Computed values

At the rigid-ion Morse (force field) level, MgZnO2 in R-3m shows a unit cell volume (hexagonal axes, 24 atoms) of 222.9 Å³ and a volume per atom of 9.286 Å³.
According to PBE, CrB-type calcium monosilicide has a cell volume V (8 atoms) of 190.5 Å³.
At the r2SCAN+D3(BJ) level, Sb8Te11S in Pm, No. 6 shows a volume of the conventional unit cell (20 atoms) of 661.7 Å³.
According to PBEsol, SnRu3Sc4 in P4/mmm, No. 123 has a unit cell volume of 137.8 Å³, a number of atoms in the cell of 8 and a volume per atom of 17.23 Å³.
At the HSE06 level, MgZn4S3Te2 in Cm shows a unit cell volume of 478.2 Å³ and a number of formula units Z of 2.
At the PBEsol level, PdPt4Ti5 in P4/mmm, No. 123 shows a volume of the unit cell (10 atoms) of 149.6 Å³.
According to r2SCAN, RhThH4 in P21/m, No. 11 has a cell volume of 121.6 Å³ and a number of formula units Z of 2.
At the r2SCAN+rVV10 level, 2H-NbSe2 in P63/mmc shows a volume of the conventional unit cell of 136.0 Å³ and a number of atoms in the cell of 6.
According to HSE06, paraelectric antimony sulphoiodide in Pnma, No. 62 has a volume of the unit cell (12 atoms) of 386.4 Å³ and a volume per atom of 32.20 Å³.
At the r2SCAN level, Au5Sr7 in C2/m, No. 12 shows a unit cell volume of 839.8 Å³ and a number of formula units Z of 2.
According to r2SCAN+rVV10, C8H15Cl3HgN2 in Cc, No. 9 has a conventional cell volume (116 atoms) of 1266 Å³ and a volume per atom of 10.91 Å³.
At the Buckingham (force field) level, titanium(IV) oxide in P6422, No. 181 shows a cell volume (9 atoms) of 192.6 Å³ and a volume per atom of 21.40 Å³.
According to r2SCAN, PtNiHf4Si6 in Fmm2, No. 42 has a cell volume (Z = 4) of 766.7 Å³.
According to r2SCAN+rVV10, Mg2SrP2O8 in P-3, No. 147 has a volume of the unit cell (Z = 1) of 184.2 Å³.
At the r2SCAN level, BiLa3O6 in Ibca, No. 73 shows a cell volume of 1447 Å³, a number of atoms in the cell of 80 and a volume per atom of 18.09 Å³.
According to MN15, LuAcNa2Se4 in P2/m, No. 10 (remark: doubtful: the cell isn't fully relaxed) has a cell volume V of 218.8 Å³ and a number of atoms in the cell of 8.
According to PBEsol, Al2La2Y in Cmmm, No. 65 has a volume of the conventional unit cell of 291.3 Å³ and a number of atoms in the cell of 10.
According to HSE12s, TiTa2Si3C6 in P3m1, No. 156 has a conventional cell volume of 143.3 Å³, a number of formula units Z of 1 and a volume per atom of 11.94 Å³.
At the PBEsol level, orthorhombic perovskite barium metatitanate shows a cell volume V (Z = 2) of 127.9 Å³.
According to HSE06, Ru3Co in P4/mmm, No. 123 has a conventional cell volume (4 atoms) of 49.92 Å³.
At the r2SCAN level, Sc5CoAu2 in Pbam shows a unit-cell volume of 317.8 Å³, a number of formula units Z of 2 and a volume per atom of 19.86 Å³.
At the rev-vdW-DF2 level, ZrNAt in Pmmn, No. 59 shows a cell volume V (6 atoms) of 152.1 Å³.
At the OFR2 level, Nb4WTa in Cmmm, No. 65 shows a unit cell volume (Z = 2) of 207.3 Å³.
According to r2SCAN, silver aluminium diselenide in P-4m2, No. 115 has a unit cell volume (Z = 1) of 98.35 Å³.